Formula & Space group & Functional & Remark & Result \\
\hline
O2 Sr1 & #1 & r2SCAN & - & total spin moment 0.00 μB per formula unit \\
Co1 Mg1 O1 S1 & #186 & r2SCAN+rVV10 & - & magnetic moment 0.00 μB/formula unit \\
Zn4Ge3Mo3O16 & Pmc21 & r2SCAN & - & net magnetic moment 0.00 μB per formula unit \\
Fe2 Rh1 Ta3 & #65 & PBE & another spin order may be lower & net magnetic moment 2.93 μB per formula unit \\
RhCu26 & Fm-3m & r2SCAN & - & net magnetic moment 0.00 μB per formula unit \\
Ni4 Sb1 & #12 & r2SCAN & the magnetic order is undecided & net magnetic moment 0.58 μB per formula unit \\
Ir1 Ni1 Sb1 & #194 & r2SCAN & - & net magnetic moment 0.00 μB/formula unit \\
Fe1 Pb5 Rh3 & #69 & PBE & another spin order may be lower & net magnetic moment 2.06 μB per formula unit \\
Fe5 Li3 Na2 O10 & #11 & r2SCAN+U+rVV10 & - & magnetic moment per formula unit 0.00 μB \\
Ba2CuCd & P63/mmc & vdW-DF-cx & - & total magnetic moment 0.00 μB per formula unit \\
Ni6 Rh3 Sc1 Y2 & #12 & GAM & another spin order may be lower & magnetic moment 3.22 μB/formula unit \\
Al1 Co1 Cu1 & #6 & PBE+D2 & another spin order may be lower & total spin moment per formula unit 0.65 μB \\
As2 Ba1 O8 Ru1 & #147 & r2SCAN & - & net magnetic moment 2.00 μB per formula unit \\
SrFe2As2 & P2/c & r2SCAN & - & magnetic moment 0.00 μB/formula unit \\
Hf2 O8 Ti1 V1 & #47 & SOGGA & another spin order may be lower & total spin moment 1.00 μB per formula unit \\
Ge1 Hf1 Zr2 & #86 & r2SCAN & - & net magnetic moment 0.00 μB per formula unit \\
RbLiZn3O4 & Cm & r2SCAN & - & total magnetic moment per formula unit 0.00 μB \\
Be1 Pt2 Ti1 & #194 & r2SCAN & - & magnetic moment 0.00 μB/formula unit \\
Be2 F6 K1 Li1 & #15 & r2SCAN & - & total magnetic moment 0.00 μB/formula unit \\
Cs2 Na1 Ta1 Te4 & #121 & r2SCAN+rVV10 & - & magnetic moment 0.00 μB per formula unit \\
Mg3 N1 Sb1 & #221 & r2SCAN & - & net magnetic moment 0.00 μB per formula unit \\
Hf2 Mo1 Re1 & #225 & r2SCAN & the magnetic order is undecided & magnetic moment 0.45 μB/formula unit \\
Cl2 Cr1 H12 I1 N4 & #12 & PBE0 & other calculations of this phase find no net moment & net magnetic moment 3.0 μB/formula unit \\
Cs1 Cu1 O1 & #62 & r2SCAN & - & magnetic moment 0.00 μB/formula unit \\
Nb2 Sn5 & #22 & r2SCAN+rVV10 & - & total spin moment per formula unit 0.00 μB \\
Ni2 Pt1 & #63 & HSE06 & - & magnetic moment per formula unit 2.15 μB \\
Ag1 Rh1 S2 & #166 & HSE06 & - & magnetic moment per formula unit 0.00 μB \\
Fe2NiH & I4mm & r2SCAN & - & magnetic moment per formula unit 6.05 μB \\
Ra2 Se4 Zr1 & #62 & r2SCAN+rVV10 & - & magnetic moment 0.00 μB/formula unit \\
Mn2 Sm1 Sn2 & #139 & HSE06 & another spin order may be lower & total spin moment per formula unit 6.04 μB \\
Co1 O6 Pb1 Te2 & #4 & r2SCAN+U & - & net magnetic moment 0.00 μB per formula unit \\
MgNb2O4 & Pbcm & HSE06 & - & magnetic moment per formula unit 0.00 μB \\